DFT results

fcc Rh(110)/hexagonal BN(0001) Schottky contact by r2SCAN+rVV10 with HSE06 band edges (remark: this method failed a lab check: a barrier's change between two metals on one substrate) => n-SBH 2.51 eV, p-SBH 3.01 eV
Ni3Si on Si(111), with segregated C by r2SCAN with HSE06 band edges (remark: this method failed its lab check) => n-SBH 0.60 eV, p-SBH 0.52 eV
Pm-3m ScRh3(100) on Fm-3m SrTe(100) by r2SCAN+rVV10 with HSE06 band edges (remark: this method failed a lab check: a barrier's change between two metals on one substrate) => n-SBH 0.710 eV, p-SBH 1.49 eV
ZrN on 3C-SiC(001) by r2SCAN with HSE06 band edges (remark: this method failed its lab check) => n-SBH 0.59 eV, p-SBH 1.63 eV
PdZn/AlGaN2(000-1) Schottky contact by r2SCAN with HSE06 band edges (remark: this method failed its lab check) => n-SBH 2.78 eV, p-SBH 1.41 eV
cubic TiIr3(100)/cubic SrZrO3(100) Schottky contact by r2SCAN+rVV10 with HSE06 band edges (remark: this method failed a lab check: a barrier's change between two metals on one substrate) => n-SBH 1.24 eV, p-SBH 3.61 eV
Ag(111) on LaOCl(001) (matlockite structure) by r2SCAN+rVV10 with HSE06 band edges => n-SBH 1.63 eV
RhPb/Si(001) Schottky contact by r2SCAN with HSE06 band edges (remark: this method failed its lab check) => n-SBH 0.67 eV, p-SBH 0.44 eV
PdSi/BP(001) Schottky contact by r2SCAN with HSE06 band edges (remark: this method failed a lab check: a barrier's change between two contacts on one III–V crystal; this method failed a lab check: a barrier's change between two nitrides or other such compounds on Si or Ge) => n-SBH 1.16 eV, p-SBH 0.79 eV
hexagonal LaZn5(11-21)/orthorhombic AlGaN2(010) [wurtzite (10-10)] Schottky contact by r2SCAN+rVV10 with HSE06 band edges (remark: this method failed a lab check: a barrier's change between two metals on one substrate) => n-SBH 2.11 eV, p-SBH 2.28 eV
NiSi(100)/Si(111) interface with interstitial F, 1.3 × 10¹⁴ atoms per square centimeter by hybrid DFT (HSE06) (remark: another sort of site lies lower; an idealized interface; the same calculation in r2SCAN failed its lab check) => electron SBH 0.53 eV, p-type Schottky barrier height 0.62 eV
β-Mo2N(001)/trigonal BaMg2P2(10-11) Schottky contact by r2SCAN+rVV10 with HSE06 band edges (remark: this method failed a lab check: a barrier's change between two metals on one substrate) => n-SBH 0.148 eV, p-SBH 1.61 eV